First-principles data

glassy (Al2O3)0.598(TiO2)0.361(La2O3)0.041 | r²SCAN with HSE06's shift (remark: a learned potential made the glass) | calculated Eg (Tauc): 4.502 eV | n(633 nm): 1.842
NaAgHfTe3 in P21/m | r²SCAN+rVV10 | Ag 4d PDOS per atom integrated over occupied states: 9.8 | normalized first moment of the occupied Ag 4d projected density of states about the VBM: -4.85 eV | Hf 5d PDOS per atom integrated over occupied states: 2.8 | Te 5s PDOS per atom integrated over occupied states: 1.8 | normalized first moment of the occupied Te 5s projected density of states about the VBM: -11.31 eV | Te 5p PDOS per atom integrated over occupied states: 4.6
Al6Sr4O12Te in #217, electron carriers | r²SCAN with spin–orbit coupling | thermopower at 900 K for a doping level of 1e+18 cm⁻³: -514 μV/K | thermopower at 900 K for a doping level of 1e+19 cm⁻³: -318 μV/K | thermopower at 900 K for a doping level of 1e+20 cm⁻³: -140 μV/K
AlZn2Au4Sc in #166 | r²SCAN | Al 3p PDOS per atom integrated over occupied states: 2.7 | Al 3p-band center vs. EF (occupied states): -4.64 eV
Lu2CCl2 in #164, keeping the Sc2CCl2 lattice | MACE-MPA-0+D3(BJ) (machine-learned potential) | G_VRH: 34.39 GPa | modulus of elasticity (Hill average): 89.32 GPa | elastic tensor component C11: 153.3 GPa | elastic tensor component C12: 62.48 GPa | elastic tensor component C13: 36.43 GPa | elastic tensor component C33: 106.3 GPa
RaUBr6 in Cc | r²SCAN+rVV10 | saturation magnetisation μ_0M_s: 0.075 T
Ga3PtCa3Ge2 in #189 | r²SCAN | elastic stiffness constant C11: 119 GPa | elastic stiffness constant C12: 38.2 GPa | elastic stiffness constant C13: 47.0 GPa | elastic stiffness constant C33: 150 GPa | elastic stiffness constant C44: 64.8 GPa
SnSbTe in #156 | r²SCAN+rVV10 | bulk modulus: 34 GPa